Calculated properties

According to PET-OMAD-S (machine-learned potential), monoclinic PdPt3Si4 (Pm, no. 6) has a cell volume V (8 atoms) of 118.3 Å³ and a volume per atom of 14.79 Å³.

According to GGA-PBEsol, tetragonal Ni4ZrHf2P4 (I-42m, no. 121) has a cell volume V of 318.8 Å³ and a number of atoms in the cell of 22.

At the PET-OMat-S (machine-learned potential) level, tetragonal AlScGe (I4/mmm, no. 139) shows a conventional cell volume (Z = 4) of 218.9 Å³.

According to MACE-MPA-0 (machine-learned potential), SrTiO3 (Amm2) has a unit cell volume of 123.7 Å³, a number of atoms in the cell of 10 and a volume per atom of 12.37 Å³.

According to r2SCAN+rVV10, monoclinic C12H9FOS2 (P21, no. 4) has a cell volume V of 533.0 Å³, a number of atoms in the cell of 50 and a volume per atom of 10.66 Å³.

According to AM05, MgZnSeTe (R3m) has a unit cell volume (hexagonal axes) of 338.6 Å³ and a number of formula units Z of 3.

According to HSEsol, Mg5Cd24SnSe30 (C2) has a unit cell volume of 3338 Å³ and a number of formula units Z of 2.

According to r²SCAN, tetragonal SnHgBeSe4 (I-4, no. 82) has a unit cell volume of 366.9 Å³, a number of formula units Z of 2 and a volume per atom of 26.21 Å³.

According to MACE-MPA-0 (machine-learned potential), tetragonal ZrHfCa2O6 (P4/mmm, no. 123) has a conventional cell volume of 141.1 Å³ and a number of atoms in the cell of 10.

At the HSE06 level, rhombohedral Sn4SO7 (R3, no. 146) shows a cell volume V (hexagonal axes, Z = 3) of 431.3 Å³.

At the GGA-PBE level, orthorhombic ordered Ti0.25Zr0.75N (Cmmm, no. 65) shows a conventional cell volume of 184.9 Å³, a number of atoms in the cell of 16 and a volume per atom of 11.56 Å³.

According to PET-OMat-S+D3(BJ) (machine-learned potential), InGaSe2 (R3m) has a unit cell volume (hexagonal axes, 12 atoms) of 321.5 Å³.